First-principles data

When CsCl-type thallium chloride is calculated with r2SCAN+rVV10, the DOS effective mass of electrons mde is 0.52 m_e, the effective electron mass mn* in the direction of lowest mass is 0.25 m_e, the m*e along the heaviest axis is 0.25 m_e, the energy of the next band above the CBM at the same k-point, relative to the CBM is 4.63 eV, the DOS effective mass md* for holes is 0.95 m_e and the hole effective mass in the lightest direction is 0.46 m_e. Experiment gives TlCl (Pm-3m) an electron mass of 0.56 m_e (CsCl structure, polaron mass, R point) and a hole mass of 0.58 m_e (CsCl structure, along parallel, polaron mass, X point).
When cubic zinc telluride (space group F-43m) is calculated with r²SCAN, the DOS effective mass of electrons mde is 0.116 m_e, the effective electron mass mn* in the direction of lowest mass is 0.121 m_e, the m*e along the heaviest axis is 0.121 m_e, the energy of the next band above the CBM at the same k-point, relative to the CBM is 3.01 eV, the DOS effective mass md* for holes is 1.559 m_e and the hole effective mass in the lightest direction is 0.503 m_e. Experiment gives it an electron mass of 0.12 m_e (average weighted mass) and a hole mass of 0.65 m_e (298 K).
When sulvanite-type copper vanadium selenide is calculated with r²SCAN, the DOS effective mass of electrons mde is 4.104 m_e, the effective electron mass mn* in the direction of lowest mass is 2.03 m_e, the m*e along the heaviest axis is 2.03 m_e, the energy of the next band above the CBM at the same k-point, relative to the CBM is 0.27 eV, the DOS effective mass md* for holes is 1.829 m_e and the hole effective mass in the lightest direction is 0.76 m_e.
We ran r²SCAN on Sc2Ge2O7 (space group Fd-3m) and found that its DOS effective mass of electrons mde is 7.07 m_e, its effective electron mass mn* in the direction of lowest mass is 2.39 m_e, its m*e along the heaviest axis is 2.39 m_e, its energy of the next band above the CBM at the same k-point, relative to the CBM is 0.14 eV, its DOS effective mass md* for holes is 10.66 m_e and its hole effective mass in the lightest direction is 2.32 m_e.
When FeOsP8 (space group C2) is calculated with r²SCAN, the DOS effective mass of electrons mde is 1.068 m_e, the effective electron mass mn* in the direction of lowest mass is 0.19 m_e, the m*e along the heaviest axis is 1.92 m_e, the energy of the next band above the CBM at the same k-point, relative to the CBM is 1.05 eV, the DOS effective mass md* for holes is 0.622 m_e and the hole effective mass in the lightest direction is 0.435 m_e.
We ran r²SCAN on orthorhombic magnesium orthostannate (space group Cmmm) and found that its DOS effective mass of electrons mde is 0.36 m_e, its effective electron mass mn* in the direction of lowest mass is 0.32 m_e, its m*e along the heaviest axis is 0.40 m_e, its energy of the next band above the CBM at the same k-point, relative to the CBM is 3.57 eV, its DOS effective mass md* for holes is 6.23 m_e and its hole effective mass in the lightest direction is 1.07 m_e.
We ran r2SCAN+rVV10 on K2NiF4-type barium orthoplumbate and found that its DOS effective mass of electrons mde is 0.46 m_e, its effective electron mass mn* in the direction of lowest mass is 0.43 m_e, its m*e along the heaviest axis is 0.50 m_e, its energy of the next band above the CBM at the same k-point, relative to the CBM is 3.03 eV, its DOS effective mass md* for holes is 6.59 m_e and its hole effective mass in the lightest direction is 1.96 m_e.
When rhombohedral SrTl2O2 (space group R-3m) is calculated with r2SCAN+rVV10, the DOS effective mass of electrons mde is 0.28 m_e, the effective electron mass mn* in the direction of lowest mass is 0.20 m_e, the m*e along the heaviest axis is 0.34 m_e, the energy of the next band above the CBM at the same k-point, relative to the CBM is 3.82 eV, the DOS effective mass md* for holes is 4.80 m_e and the hole effective mass in the lightest direction is 0.61 m_e.
When cubic ordered MnSe0.75S0.25 (space group Pm-3m) is calculated with r2SCAN+rVV10, the DOS effective mass of electrons mde is 2.14 m_e, the effective electron mass mn* in the direction of lowest mass is 1.36 m_e, the m*e along the heaviest axis is 1.36 m_e, the energy of the next band above the CBM at the same k-point, relative to the CBM is 0.00 eV, the DOS effective mass md* for holes is 2.70 m_e and the hole effective mass in the lightest direction is 0.56 m_e.
We ran r2SCAN+rVV10 on IrSCl (space group Pmmn) and found that its DOS effective mass of electrons mde is 2.13 m_e, its effective electron mass mn* in the direction of lowest mass is 0.07 m_e, its m*e along the heaviest axis is 15.81 m_e, its energy of the next band above the CBM at the same k-point, relative to the CBM is 0.35 eV, its DOS effective mass md* for holes is 0.46 m_e and its hole effective mass in the lightest direction is 0.06 m_e.
We ran r²SCAN on α-germanium selenide (space group Pnma) and found that its DOS effective mass of electrons mde is 0.69 m_e, its effective electron mass mn* in the direction of lowest mass is 0.07 m_e, its m*e along the heaviest axis is 2.26 m_e, its energy of the next band above the CBM at the same k-point, relative to the CBM is 2.33 eV, its DOS effective mass md* for holes is 0.66 m_e and its hole effective mass in the lightest direction is 0.27 m_e.
We ran r2SCAN+rVV10 on defect chalcopyrite cadmium indium selenide (space group I-4) and found that its DOS effective mass of electrons mde is 0.15 m_e, its effective electron mass mn* in the direction of lowest mass is 0.14 m_e, its m*e along the heaviest axis is 0.18 m_e, its energy of the next band above the CBM at the same k-point, relative to the CBM is 1.81 eV, its DOS effective mass md* for holes is 1.68 m_e and its hole effective mass in the lightest direction is 0.75 m_e. In the lab, CdIn2Se4 (phase not stated) shows an electron mass of 0.15 m_e (approximate, nearly independent of composition across the CdIn2Se4-CdIn2Te4 alloys, thermoelectric power).
We ran r2SCAN+rVV10 on TiGeTe4 (space group Cmc21) and found that its DOS effective mass of electrons mde is 1.11 m_e, its effective electron mass mn* in the direction of lowest mass is 0.37 m_e, its m*e along the heaviest axis is 1.03 m_e, its energy of the next band above the CBM at the same k-point, relative to the CBM is 0.00 eV, its DOS effective mass md* for holes is 0.67 m_e and its hole effective mass in the lightest direction is 0.39 m_e.
When trigonal LaTlTeO6 (space group P312) is calculated with r²SCAN, the DOS effective mass of electrons mde is 0.50 m_e, the effective electron mass mn* in the direction of lowest mass is 0.48 m_e, the m*e along the heaviest axis is 0.61 m_e, the energy of the next band above the CBM at the same k-point, relative to the CBM is 2.15 eV, the DOS effective mass md* for holes is 13.19 m_e and the hole effective mass in the lightest direction is 5.32 m_e.
When Cd3Se2Br2 (space group P-4m2) is calculated with r2SCAN+D4, the DOS effective mass of electrons mde is 0.20 m_e, the smallest vertical gap to the next band up among states near the conduction band edge is 1.88 eV, the effective electron mass mn* in the direction of lowest mass is 0.19 m_e, the m*e along the heaviest axis is 0.24 m_e, the energy of the next band above the CBM at the same k-point, relative to the CBM is 2.00 eV and the DOS effective mass md* for holes is 2.51 m_e.
When trigonal ordered Ga2Ge0.5Si0.5S2 (space group P3m1) is calculated with r2SCAN+D4, the DOS effective mass of electrons mde is 0.23 m_e, the smallest vertical gap to the next band up among states near the conduction band edge is 0.35 eV, the effective electron mass mn* in the direction of lowest mass is 0.22 m_e, the m*e along the heaviest axis is 0.29 m_e, the energy of the next band above the CBM at the same k-point, relative to the CBM is 0.47 eV and the DOS effective mass md* for holes is 1.16 m_e.
When orthorhombic Al2SiCN2 (space group Imm2) is calculated with r²SCAN, the DOS effective mass of electrons mde is 0.55 m_e, the effective electron mass mn* in the direction of lowest mass is 0.30 m_e, the m*e along the heaviest axis is 0.41 m_e, the energy of the next band above the CBM at the same k-point, relative to the CBM is 3.29 eV, the DOS effective mass md* for holes is 1.64 m_e and the hole effective mass in the lightest direction is 0.28 m_e.
We ran r2SCAN+rVV10 on tetragonal CuLi4Cl5 (space group I4/mmm) and found that its DOS effective mass of electrons mde is 0.73 m_e, its effective electron mass mn* in the direction of lowest mass is 0.43 m_e, its m*e along the heaviest axis is 3.40 m_e, its energy of the next band above the CBM at the same k-point, relative to the CBM is 2.29 eV, its DOS effective mass md* for holes is 2.66 m_e and its hole effective mass in the lightest direction is 0.66 m_e.
When rhombohedral Ca2SBr2 (space group R-3m) is calculated with r2SCAN+rVV10, the DOS effective mass of electrons mde is 4.04 m_e, the effective electron mass mn* in the direction of lowest mass is 0.58 m_e, the energy of the next band above the CBM at the same k-point, relative to the CBM is 1.94 eV, the DOS effective mass md* for holes is 1.43 m_e, the hole effective mass in the lightest direction is 0.64 m_e and the mh* along the heaviest direction is 2.12 m_e.
We ran r²SCAN on monoclinic Si17N21 (space group C2/m) and found that its DOS effective mass of electrons mde is 1.09 m_e, its effective electron mass mn* in the direction of lowest mass is 0.46 m_e, its energy of the next band above the CBM at the same k-point, relative to the CBM is 0.03 eV, its DOS effective mass md* for holes is 1.77 m_e, its hole effective mass in the lightest direction is 0.31 m_e and its energy separation between the highest and second-highest valence bands at the VBM k-point is 0.47 eV.
We ran r²SCAN on monoclinic AuCuCl4 (space group C2/c) and found that its DOS effective mass of electrons mde is 1.35 m_e, its electron effective mass along the lightest direction (r2SCAN) is 0.72 m_e, its m*e along the heaviest axis is 2.24 m_e, its energy of the next band above the CBM at the same k-point, relative to the CBM is 0.59 eV, its DOS effective mass md* for holes is 18.56 m_e and its hole effective mass in the lightest direction is 9.88 m_e.
When perovskite barium hafnium sulfide is calculated with r2SCAN+rVV10, the DOS effective mass of electrons mde is 0.47 m_e, the effective electron mass mn* in the direction of lowest mass is 0.25 m_e, the m*e along the heaviest axis is 0.57 m_e, the energy of the next band above the CBM at the same k-point, relative to the CBM is 0.07 eV, the DOS effective mass md* for holes is 1.95 m_e and the hole effective mass in the lightest direction is 1.38 m_e.
When monoclinic ordered Ta0.5Nb0.5S4 (space group Cc) is calculated with r²SCAN, the DOS effective mass of electrons mde is 1.54 m_e, the effective electron mass mn* in the direction of lowest mass is 0.36 m_e, the m*e along the heaviest axis is 7.48 m_e, the energy of the next band above the CBM at the same k-point, relative to the CBM is 0.26 eV, the DOS effective mass md* for holes is 3.65 m_e and the hole effective mass in the lightest direction is 0.33 m_e.
We ran r2SCAN+rVV10 on Tl2SeBr4Cl2 (space group I4/mmm) and found that its DOS effective mass of electrons mde is 1.09 m_e, its effective electron mass mn* in the direction of lowest mass is 0.37 m_e, its m*e along the heaviest axis is 0.57 m_e, its energy of the next band above the CBM at the same k-point, relative to the CBM is 1.34 eV, its DOS effective mass md* for holes is 5.23 m_e and its hole effective mass in the lightest direction is 1.22 m_e.
We ran r2SCAN+rVV10 on tetragonal thorium nitride chloride (space group P4/nmm) and found that its DOS effective mass of electrons mde is 0.68 m_e, its effective electron mass mn* in the direction of lowest mass is 0.60 m_e, its m*e along the heaviest axis is 0.94 m_e, its energy of the next band above the CBM at the same k-point, relative to the CBM is 1.21 eV, its DOS effective mass md* for holes is 5.93 m_e and its hole effective mass in the lightest direction is 0.80 m_e.
When tetragonal CrTeI (space group I41md) is calculated with r2SCAN+rVV10, the DOS effective mass of electrons mde is 0.99 m_e, the effective electron mass mn* in the direction of lowest mass is 0.57 m_e, the m*e along the heaviest axis is 0.75 m_e, the energy of the next band above the CBM at the same k-point, relative to the CBM is 0.02 eV, the DOS effective mass md* for holes is 1.44 m_e and the hole effective mass in the lightest direction is 1.10 m_e.
We ran r2SCAN+rVV10 on tetragonal FeTlS2 (space group P42/mmc) and found that its DOS effective mass of electrons mde is 1.67 m_e, its effective electron mass mn* in the direction of lowest mass is 1.10 m_e, its m*e along the heaviest axis is 2.18 m_e, its energy of the next band above the CBM at the same k-point, relative to the CBM is 0.01 eV, its DOS effective mass md* for holes is 3.33 m_e and its hole effective mass in the lightest direction is 0.91 m_e.
When orthorhombic Cu2SrGeSe4 (space group Ama2) is calculated with r2SCAN+rVV10, the DOS effective mass of electrons mde is 0.97 m_e, the effective electron mass mn* in the direction of lowest mass is 0.42 m_e, the m*e along the heaviest axis is 1.19 m_e, the energy of the next band above the CBM at the same k-point, relative to the CBM is 0.76 eV, the DOS effective mass md* for holes is 1.81 m_e and the hole effective mass in the lightest direction is 0.43 m_e.
We ran r2SCAN+rVV10 on orthorhombic disulfur dibromide (space group Aea2) and found that its DOS effective mass of electrons mde is 4.98 m_e, its effective electron mass mn* in the direction of lowest mass is 2.27 m_e, its m*e along the heaviest axis is 41.07 m_e, its energy of the next band above the CBM at the same k-point, relative to the CBM is 0.03 eV, its DOS effective mass md* for holes is 6.53 m_e and its hole effective mass in the lightest direction is 0.81 m_e.
When triclinic NbTe4I (space group P-1) is calculated with r2SCAN+D4, the DOS effective mass of electrons mde is 2.12 m_e, the smallest vertical gap to the next band up among states near the conduction band edge is 0.62 eV, the effective electron mass mn* in the direction of lowest mass is 0.36 m_e, the m*e along the heaviest axis is 2.35 m_e, the energy of the next band above the CBM at the same k-point, relative to the CBM is 1.12 eV and the DOS effective mass md* for holes is 0.99 m_e.
When rhombohedral GaSi2P (space group R3m) is calculated with r²SCAN, the DOS effective mass of electrons mde is 1.27 m_e, the effective electron mass mn* in the direction of lowest mass is 0.30 m_e, the m*e along the heaviest axis is 0.33 m_e, the energy of the next band above the CBM at the same k-point, relative to the CBM is 0.60 eV, the DOS effective mass md* for holes is 0.89 m_e and the hole effective mass in the lightest direction is 0.24 m_e.
When orthorhombic Bi2GeO5 (space group Cmc21) is calculated with r²SCAN, the DOS effective mass of electrons mde is 0.61 m_e, the effective electron mass mn* in the direction of lowest mass is 0.41 m_e, the m*e along the heaviest axis is 1.52 m_e, the energy of the next band above the CBM at the same k-point, relative to the CBM is 1.20 eV, the DOS effective mass md* for holes is 2.79 m_e and the hole effective mass in the lightest direction is 0.89 m_e.